Calculated properties

Ag2MgSnS4 (I-4) by r2SCAN + SOC (remark: The undoped crystal's own electrons and holes change the coefficient by 10 μV/K or more up to 10¹⁸ per cm³ at 900 K, and the second set's often at heavier doping and lower temperature too. Those values hang on the gap, and on giving electrons and holes the same relaxation time. r2SCAN usually makes a gap too narrow. HSE06 gives these bands a gap of 1.94 eV) -> intrinsic S at 900 K -563 μV K⁻¹
BaCaAgBi (F-43m), evaluated at temperature T = 300 K by r2SCAN+rVV10 -> median free path ℓ of the phonons that carry heat 9.0 nm, κ-weighted median phonon speed 1.4 km/s, median relaxation time of heat-carrying phonons 6.3 ps
Nb6Ru5Ir (Cm) by r2SCAN -> mean net atomic charge of Nb from Bader analysis 1.14 e, mean net atomic charge of Ru from Bader analysis -1.06 e, mean net atomic charge of Ir from Bader analysis -1.57 e
2H-tungsten ditelluride (P63/mmc), H at an interstitial site by r2SCAN+rVV10 with HSE06 band edges -> number of unpaired electrons in the +1 charge state 0.00, number of unpaired electrons in the 0 charge state 1
Pd8Bi4Se (Pmm2) by r2SCAN -> real part of the dielectric function at 633 nm -7.1, imaginary part of the relative permittivity at 633 nm 21
ScAu5 (P4/mmm) by PBEsol -> min. optical phonon freq. at Γ (imag. as negative) 56.25 1/cm, ρ_ph(300 K) in the ab plane 11.36 uOhm cm, phonon-limited resistivity along the c axis at 300 K 20.51 uOhm cm, λ_ep 0.344, electron mean free path λ (300 K) 10.58 nm
ZrTi2Ni (Cmcm) by r2SCAN -> compression modulus 126 GPa
ordered Mg0.5Cd0.5O (Pmmn) by r2SCAN -> min. optical phonon freq. at Γ (imag. as negative) 97.28 1/cm, average lattice thermal conductivity at 300 K 6.717 W/(m K), Tr(κ_L)/3 at 300 K with zero isotopic mass variance 6.776 W/(m K)